| formula | symmetry | theory | result |
|---|---|---|---|
| CeCoC2 | Cc | r²SCAN | average volume of cerium atoms by Bader partitioning 18.0 Å^3; average volume of cobalt atoms by Bader partitioning 12.4 Å^3; average volume of carbon atoms by Bader partitioning 10.4 Å^3 |
| NiIrCuGa | F-43m | r²SCAN | average volume of nickel atoms by Bader partitioning 11.2 Å^3; average volume of iridium atoms by Bader partitioning 18.1 Å^3; average volume of copper atoms by Bader partitioning 10.2 Å^3; average volume of gallium atoms by Bader partitioning 10.5 Å^3 |
| HgCdSe2 | Pmn21 | r2SCAN+rVV10 | average volume of mercury atoms by Bader partitioning 27.2 Å^3; average volume of cadmium atoms by Bader partitioning 22.2 Å^3; average volume of selenium atoms by Bader partitioning 32.6 Å^3 |
| AgMnF6 | I4/mmm | r2SCAN+U | average volume of silver atoms by Bader partitioning 14.6 Å^3; average volume of manganese atoms by Bader partitioning 6.3 Å^3; average volume of fluorine atoms by Bader partitioning 15.2 Å^3 |